First-principles data

r2SCAN+rVV10 predicts that TlF(100)/TiP2S6(100) has a work of separation W_sep of 0.12 J/m2, a d_min (film–substrate) of 3.08 angstrom and an interface dipole of -0.03 eV.